formula  symmetry  functional  result
Ga2TeSe  P-3m1  PBE+D3(BJ)  volume of the conventional unit cell (16 atoms) 436.2 Å³; volume per atom 27.26 Å³
Ti4C3  R-3m  PET-OMat-S (machine-learned potential)  volume of the conventional unit cell (hexagonal axes, Z = 3) 268.2 Å³
MnNi2Co  R-3m  PBEsol  volume of the conventional unit cell (hexagonal axes, Z = 3) 124.0 Å³; volume per atom 10.33 Å³
Ga6RhCoBa2  R-3m  r2SCAN  volume of the conventional unit cell (hexagonal axes) 633.9 Å³; number of formula units Z 3
Cr2SrLi2Se5  P1  r2SCAN  volume of the conventional unit cell (80 atoms) 1736 Å³
Laves phase Bi2K  -  PBEsol  volume of the conventional unit cell (Z = 8) 832.2 Å³
ScOBr  Imma  HSE06+D3(BJ)  volume of the conventional unit cell 240.2 Å³; number of atoms in the cell 12
GaNi2O4  Fd-3m  r2SCAN  volume of the conventional unit cell (56 atoms) 551.6 Å³
MgSiSe3  R-3  HSE06  volume of the conventional unit cell (hexagonal axes) 632.3 Å³; number of formula units Z 6
C8H6N2O2Se4  P-1  r2SCAN+D3(BJ)-ATM  volume of the conventional unit cell (22 atoms) 290.8 Å³
orthorhombic Sr2Si  Pnma  PET-MAD-S 1.6 (machine-learned potential)  volume of the conventional unit cell (12 atoms) 400.5 Å³
AlGa3As3Sb  Cm  PET-OMat-S (machine-learned potential)  volume of the conventional unit cell (16 atoms) 403.9 Å³; volume per atom 25.24 Å³
ZnAg3  I4/mmm  LDA  volume of the conventional unit cell (8 atoms) 122.8 Å³
Zn2HgCdTe4  Pm  r2SCAN  volume of the conventional unit cell (8 atoms) 255.1 Å³
AuPt3  I4/mmm  HSE06  volume of the conventional unit cell (8 atoms) 125.5 Å³
Pt5ScSb  P4/mmm  r2SCAN  volume of the conventional unit cell 121.1 Å³; number of formula units Z 1; volume per atom 17.29 Å³